Simulation summary

- K$_2$InCrF$_6$ (space group #59): r2SCAN + SOC anisotropy constant K 0.0025 MJ/m³, magneto-crystalline anisotropy energy E$_{MCA}$ 0.0028 meV per magnetic atom, spin-only magnetisation 0.19 T
- Zr$_8$Mn (space group #139): r2SCAN + SOC anisotropy constant K -0.078 MJ/m³, magneto-crystalline anisotropy energy E$_{MCA}$ -0.099 meV per magnetic atom, spin-only magnetisation 0.21 T